Calculated properties

Crystal; Space group; Theory; Remark; Result
Ti6O7; Fm-3m; DFT (r2SCAN); -; "decomposition energy (negative if stable) 44 meV/atom; density of states at the Fermi level 0.34 per eV per atom"
Rb3Au2Br; P4/mmm, tetragonal; DFT (r2SCAN); with spin-orbit coupling; decomposition energy (negative if stable) 43 meV/atom
PdSeS; Cc; r2SCAN+rVV10; -; decomposition energy (negative if stable) 21 meV/atom
Ta7Nb11Te24; Pm, monoclinic; rev-vdW-DF2; -; "decomposition energy (negative if stable) 22 meV/atom; density of states at the Fermi level 0.50 per eV per atom"
VFe2B4; Immm, orthorhombic; DFT (r2SCAN); -; "decomposition energy (negative if stable) 3 meV/atom; density of states at the Fermi level 0.38 per eV per atom"
AgGe3Te4; Pm, monoclinic; DFT (r2SCAN); with spin-orbit coupling; decomposition energy (negative if stable) 51 meV/atom
CuCdZnAlTe4; I-4, tetragonal; DFT (r2SCAN); -; "decomposition energy (negative if stable) 11 meV/atom; cohesive energy 2.87 eV/atom"
CdGaAsS; Pmn21, orthorhombic; r2SCAN+rVV10; -; "decomposition energy (negative if stable) 17 meV/atom; cohesive energy 3.22 eV/atom"